First-principles data

- HfSSe [P3m1, no. 156]: r2SCAN+D4 theoretical excess of a free layer's least direct gap over its band gap 0.77 eV, depth of a free layer's highest filled level below the vacuum's 6.13 eV, step in the vacuum level across a free layer 0.06 eV, theoretical excess of a free layer's band gap over the crystal's 0.13 eV, net moment of a free layer 0 μB per nm²